Crystal; Space group; Case; Functional; Remark; Result; experimental value
monoclinic Pd₈Ge₂S; C2/m, no. 12; -; r2SCAN; -; "nearest neighbours (Pd–Ge) 2.40 Å; nearest neighbours (Pd–S) 2.46 Å"; -
cubic Co₇Rh; Fm3̄m, no. 225; keeping the RhCu₇ lattice; r2SCAN; -; "density of states within about 0.2 eV of the Fermi level 0.723 states/eV per atom; spin polarisation near the Fermi level -60.83 %; largest spin moment on one atom 2.030 μB"; -
Sc3Hg4Cd; R-3m; -; r2SCAN; -; resistivity times mean free path along worst axis 23.2 ×10⁻¹⁶ Ω m²; -
monoclinic NiSrSi₂O₆; C2/c, no. 15; at T = 300 K; r2SCAN+U; -; "frequency below which heat is carried (50%) 78 cm-1; frequency below which heat is carried (90%) 304 cm-1"; -
tetragonal AlPd₆Ta; P4/mmm, no. 123; -; r2SCAN; -; "nearest neighbours (Pd–Pd) 2.75 Å; nearest neighbours (Ta–Pd) 2.75 Å; nearest neighbours (Pd–Al) 2.76 Å"; -
cubic NaBr(100) on a tetragonal CdGeAs₂(100) substrate; -; -; r2SCAN+rVV10; -; "work of separation 0.333 J/m²; shortest distance across 3.04 Å; interface dipole -0.388 eV"; -
monoclinic Pb₃P₂O₈; -; -; HSE06; -; theoretical band gap 4.83 eV; -
orthorhombic Zn₂PdBa; Cmcm, no. 63; -; r2SCAN; -; "electrons per atom (filled shells, Ba 5p) 6.0; band centre from the Fermi level (filled shells, Ba 5p) -14.01 eV; electrons per atom (filled shells, Pd 4d) 9.6; band centre from the Fermi level (filled shells, Pd 4d) -3.21 eV; electrons per atom (filled shells, Zn 3d) 10; band centre from the Fermi level (filled shells, Zn 3d) -7.34 eV"; -
monoclinic C₂H₁₂CuN₈O₈; C2/c, no. 15; -; r2SCAN+rVV10; -; "energy above hull 464 meV/atom; cohesive energy 3.84 eV/atom; density 2.09 g/cm³"; -
tetragonal Cs₄US₈C₈N₈; P4/n, no. 85; -; r2SCAN+rVV10; -; "energy above hull 139 meV/atom; cohesive energy 5.04 eV/atom; density 2.68 g/cm³; formation energy with spin-orbit coupling -0.426 eV/atom"; -
tetragonal Ba₂SeO₅; I4mm, no. 107; -; r2SCAN; -; "mean Bader charge (Ba) 1.63 e; mean Bader charge (Se) 2.77 e; mean Bader charge (O) -1.21 e"; -
Ba2SrGa2As4; C2/m; -; r2SCAN with spin–orbit coupling; The undoped crystal's own electrons and holes change the coefficient by 10 μV/K or more up to 10¹⁹ per cm³ at 300 K, up to 10²⁰ at 600 K and up to 10²⁰ at 900 K, and the second set's often at heavier doping and lower temperature too. Those values, of which some even have their sign reversed, hang on the gap, and on giving electrons and holes the same relaxation time. r2SCAN usually makes a gap too narrow. HSE06 gives these bands a gap of 0.44 eV; "undoped conductivity over relaxation time (300 K) 0.12 ×10¹⁸ per Ω m s; undoped conductivity over relaxation time (600 K) 1.7 ×10¹⁸ per Ω m s; undoped conductivity over relaxation time (900 K) 5.0 ×10¹⁸ per Ω m s"; -
Ca2Ir3In9; Cmcm; -; r2SCAN; -; theoretical band gap with spin-orbit coupling 0.00 eV; -
monoclinic V₂K₄O₅S₂; C2/m, no. 12; -; r2SCAN; -; "electrons per atom (filled shells, K 3p) 6.0; band centre from the valence band top (filled shells, K 3p) -12.72 eV; electrons per atom (filled shells, V 3d) 3.1; band centre from the valence band top (filled shells, V 3d) -3.67 eV; electrons per atom (filled shells, O 2p) 4.8; band centre from the valence band top (filled shells, O 2p) -3.12 eV"; -
tetragonal Ga₃Zn₄AuCa₂; P4̄m2, no. 115; -; r2SCAN; -; "permittivity at 633 nm (ε1) -5.6; permittivity at 633 nm (ε2) 15"; -
tetragonal Al₂Ir₂Co₂MnZr; P4̄m2, no. 115; -; r2SCAN; -; "interband ε2 (3 eV) 19; interband ε2 (5 eV) 11"; -
orthorhombic La₄Sb₂TeS; Imma, no. 74; Mössbauer hyperfine parameters of 121Sb; r2SCAN+rVV10; -; mean isomer shift against InSb 1.17 mm/s; -
2H-AlAgO₂; -; -; r2SCAN; -; formation energy -2.18 eV per atom; -
rhombohedral Fe₁₂NdB₆; R3̄m, no. 166; -; r2SCAN; 4f moments left out; "largest atomic moment 2.59 μB; magnetisation 1.49 T; size of the spin polarisation at Fermi level 30 %; lead of parallel spins over the best other order 100 meV per magnetic atom"; saturation magnetisation 1.01 T (SrNi12B6 type, metastable, 4.2 K)
tetragonal Ca₂KCs₂Br₇; I4/mmm, no. 139; -; HSE06; -; theoretical band gap 5.40 eV; -
AmO2; Fm-3m; -; r2SCAN; -; "reflectance (450 nm) 11 %; reflectance (550 nm) 6 %; reflectance (633 nm) 12 %; reflectance (650 nm) 16 %"; -
SrCaMgSbAs; Cmc21; C on Sb's site, in the growth that favours it most; r2SCAN+rVV10 with HSE06 band edges; further charges may be stable; formation energy with Fermi level in mid gap 3.18 eV; -
orthorhombic PbNa₂I₄; Cmmm, no. 65; Na vacancy (V_Na), under the most favorable growth conditions for the defect; r2SCAN+rVV10 with HSE06 band edges; further charges may be stable; formation energy with Fermi level in mid gap 0.39 eV; -
Fe0.75Y0.25Pd3; Pm-3m; random alloy; r2SCAN; -; "mixing energy 29.5 meV/atom; interaction parameter 0.630 eV per shared site; net spin moment 0.83 μB/atom; density 10.54 g/cm³; volume above Vegard's law 0.3 %"; -
tetragonal SiS2; I-42d; Cl on S's site; DD-RSH-CAM; -; "transition level above valence band (+1/0) 3.04 eV; transition level below conduction band (+1/0) 1.86 eV; transition level above valence band (0/-1) 3.47 eV; transition level below conduction band (0/-1) 1.44 eV"; -
Ta4Co5As5; I-4; Si on As's site, site 8g at 0.09 0.21 0.75, in the growth that favours it most; r2SCAN with HSE06 band edges; further charges may be stable; "formation energy with Fermi level at valence band top (charge 0) 0.90 eV; formation energy with Fermi level at valence band top (charge -1) 1.81 eV"; -
orthorhombic GaGdO₃; Pnma, no. 62; -; r2SCAN; -; mean electron effective mass 0.54 electron masses; -
GaTa3N6; Cm; -; r2SCAN; -; "density 8.29 g/cm³; energy above competing phases 169 meV/atom; cohesive energy 6.52 eV/atom"; -
monoclinic Ca₄PNBr₂; P2/m, no. 10; -; r2SCAN; -; "electron mass (along [10−1]) 1.8 m_e; electron mass (across that direction) 0.40 m_e"; -
monoclinic MoP₂O₇; C2, no. 5; -; r2SCAN+U; -; net magnetic moment 0.00 μB per atom; -
rhombohedral Cu₆Rh; R3̄m, no. 166; -; r2SCAN; -; "states at the Fermi level per eV per atom of its element (Rh 4d) 0.69; states at the Fermi level per eV per atom of its element (Cu 3d) 0.10"; -
(100) tetragonal PtSe surface; P4₂/mmc, no. 131; terminated by half a plane of PtSe₂ over Pt, from the bulk band edges; HSE06; -; surface electron affinity 5.29 eV; -